Y6N5 (C2/m, no. 12), (131) facet by DFT-r2SCAN → work function Φ 2.24 eV
Sc2AsSe (R-3m), (10-11) surface, ending in Sc over As by DFT-r2SCAN → work function Φ 3.08 eV
Ag2Te2Se (R-3m, no. 166), (100) facet by r2SCAN+rVV10 → work function Φ 5.18 eV
AlNi2P (P21/c, no. 14), (010) facet, 13.6 Å thick film by DFT-HSE06 → work function Φ 4.74 eV
GaAuMg (P-62m, no. 189), (11-21) facet, top layer half a plane of Au, then 2 Au by DFT-r2SCAN → work function Φ 4.04 eV
α-ThSi2-type lanthanum digermanide, (105) facet, top layer Ge, then La, Ge and Ge by DFT-r2SCAN → work function Φ 3.60 eV
Al6IrSi2 (P-62m, no. 189), (10-10) facet, 17.3 Å thick film by r2SCAN+SOC → work function Φ 3.79 eV
Sn2AuLa5 (Pbam, no. 55), (100) facet, 12.1 Å thick film by r2SCAN+SOC → work function Φ 2.38 eV
TaWS2Se2, neutral Se vacancy (next to 1 Ta and 2 W) in a sheet, 36-atom cell by DFT-PBEsol (remark: doubtful: the cell isn't fully relaxed) → work function Φ 5.55 eV
Y3C (R-3m), (11-20) surface, 8.9 Å film by optB88-vdW → work function Φ 3.06 eV
C15 CaAl2 (Fd-3m), (111) surface, ending in half a plane of Ca over 3 Al by DFT-r2SCAN → work function Φ 2.54 eV
ZnPt2 (P2/m, no. 10), (112) facet by DFT-r2SCAN → work function Φ 5.21 eV
CaV4O8 (Cm), (010) surface, ending in CaV4O8 over CaV4O8 by DFT-r2SCAN → work function Φ 4.62 eV
Ti7Ni6 (R-3m), (01-12) surface by DFT-r2SCAN → work function Φ 4.08 eV
Al4Ag8La (I4/mmm, no. 139), (310) facet by DFT-r2SCAN → work function Φ 4.16 eV
Pd2SrGe (R-3m, no. 166), (0001) facet by DFT-r2SCAN → work function Φ 2.03 eV
LaZn5 (P6/mmm), (10-11) surface, ending in half a plane of Zn over LaZn2 by DFT-r2SCAN → work function Φ 3.49 eV
FeNbB (P-62m, no. 189), (10-10) facet, top layer Fe, then FeNbB by DFT-r2SCAN → work function Φ 4.09 eV
titanium tritelluride (TiTe3) (P21/m, no. 11), (10-2) facet by r2SCAN+rVV10 → work function Φ 4.60 eV
Ta6Zn7 (R-3m), (10-11) surface, ending in Ta over Zn by DFT-r2SCAN → work function Φ 4.17 eV
Hf3Fe2Si3 (Cmcm), (010) surface by DFT-r2SCAN → work function Φ 3.77 eV
CuO (P42/mmc), (201) surface, ending in Cu over O by DFT-r2SCAN → work function Φ 5.42 eV; vs measured: CuO (C2/c): work function 5.34 eV (photoelectric threshold of semiconductor, surface possibly not fully clean)
AlCo2B2 (Cmmm, no. 65), (010) facet, top layer Co, then B by DFT-r2SCAN → work function Φ 4.72 eV
In4Au4Ba3 (Immm, no. 71), (100) facet, top layer In4Au4Ba3, then In4Au4Ba3 by DFT-r2SCAN → work function Φ 3.30 eV